Computed values

Formula, Symmetry, Method, Result
LiBiGe2O6, C2/c, r2SCAN, electron mass (at 5° from c) 0.63 m_e; electron mass (along b) 0.85 m_e; electron mass (at 5° from the normal to the bc plane) 4.0 m_e
InGa3Ge4O14, R-3m, r2SCAN, highest zone-centre vibration of the computed cell 912.8 cm⁻¹